| Compound | Space group | System | Method | Remark | Result | lab value |
|---|---|---|---|---|---|---|
| O13 Si4 V4 | #2 | - | r2SCAN+U shifted to the HSE06 gap | - | calculated offset of the absorption onset above the band gap 0.06 eV; photon energy at which the direct absorption coefficient reaches 10 μm⁻¹ 1.15 eV; ideal solar conversion efficiency of a 0.5 micron thick PV cell without phonon-assisted absorption 25.8 % | - |
| Ag3 Sn1 | #44 | - | r2SCAN | - | interband imaginary permittivity ε″ at 0.5 eV 49; interband imaginary permittivity ε″ at 0.75 eV 54; interband imaginary permittivity ε″ at 1 eV 32; interband imaginary permittivity ε″ at 1.25 eV 29; interband imaginary permittivity ε″ at 1.5 eV 29; interband imaginary permittivity ε″ at 2 eV 18 | - |
| Ca3Ir2Cu2Si4 | Immm | - | r2SCAN | - | Ca-3d N(EF) per eV per Ca atom 0.32; Ir-5d N(EF) per eV per Ir atom 0.18; Cu-3d N(EF) per eV per Cu atom 0.067; Si-3p N(EF) per eV per Si atom 0.31 | - |
| BaSe (100) grown on InSb (100) | - | - | r2SCAN+rVV10 with HSE06 band edges | - | valence-band edge of BaSe above that of InSb -1.71 eV; conduction-band edge of BaSe above that of InSb 0.87 eV | - |
| Y2ScMgC | P4/mmm | - | r2SCAN | - | Y-4d N(EF) per eV per Y atom 1.14; Sc-3d N(EF) per eV per Sc atom 0.79; C-2p N(EF) per eV per C atom 0.049 | - |
| Co1 Fe1 Hf4 | #97 | - | r2SCAN | metallic, and in good metals electrons carry most of the heat | ratio of bulk to shear moduli (K/G) 3.23; longitudinal sound velocity 3.78 km s⁻¹; shear wave velocity 1.77 km s⁻¹; mean sound speed 1.99 km s⁻¹; characteristic Debye temperature Θ 226 K; minimum lattice thermal conductivity 0.59 W m-1 K-1 | - |
| PtSeS | C2/m | - | HSE06 | - | calculated Eg (direct) 1.62 eV; calculated SOC-corrected band gap 1.21 eV; calculated lowest direct bandgap including spin-orbit interaction 1.63 eV | - |
| F6 In1 K3 | #201 | - | r2SCAN shifted to the HSE06 gap | - | long-wavelength index of refraction 1.40; high-frequency dielectric constant 1.95; refractive index at 589 nm 1.40; Abbe number (νd) 92; photon energy at which the direct absorption coefficient reaches 1 μm⁻¹ 8.01 eV; calculated offset of the absorption onset above the band gap 0.41 eV | - |
| Rh2S3 | R-3c | - | r2SCAN | without LO-TO splitting | maximum zone-center phonon frequency (no LO-TO splitting) 425 cm^-1 | - |
| Ni1 Ru1 Sc1 Si2(100) slab | #119 | 9.6 Å film | HSE12s | - | electronic density of states near the Fermi level (within about 0.2 eV) 0.301 states/eV per atom | - |
| KB3C2N2 | P-6 | (0001) surface | r2SCAN+rVV10 | - | surface energy γ 0.3 J m⁻² | - |
| Al1 Ba2 O6 Ru1 | #166 | - | r2SCAN | without LO-TO splitting | maximum zone-center phonon frequency (no LO-TO splitting) 754 cm^-1 | - |
| CuAuSi2 | P2/m | - | r2SCAN | - | second-order elastic constant C46 19.2 GPa | - |
| Gd7 O12 Y1 | #24 | - | r2SCAN | - | constant-volume specific heat (Cv, 298 K) 0.300 J/(g K) | - |
| Dy2 K3 Se6 Tm1 | #12 | - | r2SCAN+rVV10 | - | formation energy per atom -2.1 eV/atom | - |
| Ba1 Ir1 Sr2 | #63 | - | r2SCAN+rVV10 | - | distance between the nearest barium and iridium atoms 3.02 Å; distance between the nearest strontium and iridium atoms 3.13 Å | - |
| Cs2RbInF6 | Fm-3m | - | r2SCAN | without LO-TO splitting | maximum zone-center phonon frequency (no LO-TO splitting) 508 cm^-1 | - |
| Al1 Fe2 | #63 | - | r2SCAN | - | shear modulus of elasticity 52.3 GPa; elastic modulus (E) 140 GPa; Poisson coefficient 0.34; density 6.18 g/cm³; bulk modulus −V(∂P/∂V) 145 GPa; elastic anisotropy (universal index) 11 | - |
| Ca5 N6 Si2 | #12 | Siᵢ, in the growth that favours it most | r2SCAN with HSE06 band edges | - | formation energy at the VBM for charge state +4 -2.85 eV; formation energy at the VBM for charge state +1 2.62 eV; formation energy at the VBM for charge state 0 4.67 eV; formation energy at the VBM for charge state -1 7.01 eV; formation energy at the VBM for charge state -2 10.05 eV | - |
| In1 Se4 Ta2 | #44 | - | r2SCAN+rVV10 | - | K0 49 GPa | - |
| In2 O3 | #60 | - | PBEsol | doubtful | total (electronic + ionic) dielectric constant 15 | - |
| amorphous Ta74Si26 | - | - | r2SCAN | a learned potential made the glass | specific heat capacity in the harmonic approximation at 500 K 0.171 J/(g K); specific heat capacity in the harmonic approximation at 600 K 0.173 J/(g K) | - |
| H8 K2 N4 Zn1 | #2 | - | r2SCAN | - | energy above the convex hull 0.0 meV per atom; atomisation energy per atom 3.15 eV/atom; density 2.05 g/cm³ | density = 1.98 g/cm³ (single crystal, measured density) |
| Fe1 Ni12 Pt3 | #123 | at 2 GPa | PBEsol | - | net magnetization 0.7 μB/atom | - |